First-principles data

With HSE, we obtain for amorphous S42.1Ge33Sb13Se11.9 (remark: a learned potential made the glass) a theoretical band gap excluding tail states of 2.129 eV.